Computed values

According to PET-OMat-S (machine-learned potential), Ti2CuAlPt [Amm2] has a cell volume V of 298.9 Å³ and a number of atoms in the cell of 20.

According to SevenNet-0 (machine-learned potential), CsKNb2N4 [F-43m] has a cell volume V of 723.0 Å³ and a number of formula units Z of 4.